Formula & Symmetry & Case & Functional & Reflectance at 589 nm [%] & Refractive index at 589 nm & Extinction coefficient at 589 nm & Refractive index at 193 nm & Extinction coefficient at 193 nm \\
\hline
Na2Cd2GeSn & P-6m2 & - & PBEsol & 54.91 & 3.511 & 3.286 & 0.473 & 1.641 \\
CsAgBr2F & I4/mmm & - & r²SCAN & 14.84 & 1.136 & 0.879 & 1.908 & 0.341 \\
ThCuPO & P4/nmm & - & BEEF-vdW & 44.93 & 4.511 & 1.548 & 2.033 & 2.114 \\
Ba2YZrO6 & C2/m & +1.5% (010) biaxial strain & PBEsol & 7.588 & 1.758 & 0.055 & 2.510 & 1.116 \\